DFT results

Crystal & Space group & Functional & Occupation n_5p per Ba atom & Normalized first moment of the occupied Ba 5p projected density of states about E$_{F}$ [eV] & Occupation n_5d per La atom & Normalized first moment of the occupied La 5d projected density of states about E$_{F}$ [eV] & Occupation n_4f per La atom & Normalized first moment of the occupied La 4f projected density of states about E$_{F}$ [eV] \\
\hline
BaCaLa$_{2}$Ni & P4/mmm & r²SCAN & 5.9 & -14.37 & 2.5 & -1.28 & 0.1 & -1.37 \\